Simulation summary

formula & symmetry & method & result \\
\hline
BaSb2O6 & #162 & r²SCAN & unit cell volume (Z = 1) 142.5 Å³ \\
Nb2Ge3 & #12 & PET-OMat-S (machine-learned potential) & cell volume V 170.4 Å³; number of formula units Z 2 \\